First-principles data

Q: What does r²SCAN+U give for CaNiAs2O7 (P21/c)?
A: The magnetic moment per atom is 0.0 μB/atom.

Q: What does r2SCAN give for Zr₄Fe₄Si₇ (I4/mmm)?
A: The magnetic moment per atom is 0.0 μB/atom.